Calculated properties

## tetragonal BaTiO3 (space group P4mm), on the r2SCAN structure
DD-RSH-CAM with spin-orbit coupling results
calculated least direct gap: 4.69 eV
experiment: smallest direct gap 3.05 eV (tetragonal, single crystal, 298 K, from k^2 extrapolation, optical absorption edge)

## ordered Rb₁.₅Na₀.₅MnCl₄ (space group P3̄m1)
HSE06 results
calculated least direct gap: 5.32 eV